Computed values

Calculations on tetragonal Ba-Mg-Zn-Ga compound BaMgZnGa2 (I-4m2) with r²SCAN yield a unit cell volume (10 atoms) of 236.9 Å³. With r²SCAN, we obtain for La2ReOs2B5 (C2) a unit cell volume (20 atoms) of 294.4 Å³. With MACE-MPA-0 (machine-learned potential), we obtain for tetragonal strontium titanium manganese oxide (Sr2TiMnO6) (P4/mmm) a cell volume (Z = 1) of 119.1 Å³ and a volume per atom of 11.91 Å³. Calculations on orthorhombic Ag-Cu-Au compound Ag3CuAu8 (C222) with GGA-PBE yield a unit cell volume of 488.3 Å³ and a number of formula units Z of 2. Calculations on monoclinic trichloroisocyanuric acid (C2/c) with r2SCAN+D4 yield a unit-cell volume (48 atoms) of 752.6 Å³ and a volume per atom of 15.68 Å³. Calculations on tetragonal Pt-Cu compound Pt2Cu (I4/mmm) with HSE yield a cell volume V of 84.86 Å³ and a number of atoms in the cell of 6. With r²SCAN, we obtain for orthorhombic K2Be3SiAs4 (C222) a volume of the unit cell (20 atoms) of 408.4 Å³. Calculations on rhombohedral sodium bismuth cobalt oxide (Na4BiCo3O8) (R-3m) with PBE+U yield a volume of the conventional unit cell (hexagonal axes, Z = 3) of 561.6 Å³. Calculations on D019 Ti3Ga with GGA-PBEsol yield a conventional cell volume (8 atoms) of 125.8 Å³. With r²SCAN, we obtain for monoclinic cerium terbium nitride (CeTb3N4) (P2/c) a unit cell volume (16 atoms) of 243.8 Å³. With GGA-PBEsol, we obtain for Ag4Pd4Ge (I4/mmm) a conventional cell volume of 278.2 Å³, a number of atoms in the cell of 18 and a volume per atom of 15.46 Å³. Calculations on monoclinic cesium beryllium uranium sulfide (CsBeUS4) (P21/m) with r2SCAN+rVV10 yield a unit-cell volume (Z = 2) of 338.7 Å³ and a volume per atom of 24.19 Å³. With r2SCAN+rVV10, we obtain for orthorhombic magnesium copper arsenide (MgCuAs) (Pnma) a cell volume V of 386.9 Å³ and a number of formula units Z of 8. With LDA, we obtain for cubic Mg-Hg-Pb compound Mg2HgPb (Fm-3m) a unit cell volume (Z = 4) of 349.6 Å³. Calculations on hexagonal U-Ru-Ga compound URuGa (P-62m) with r²SCAN yield a volume of the conventional unit cell of 164.8 Å³, a number of atoms in the cell of 9 and a volume per atom of 18.31 Å³. With vdW-DF3-opt2, we obtain for B1 cadmium oxide a unit cell volume (Z = 4) of 106.3 Å³.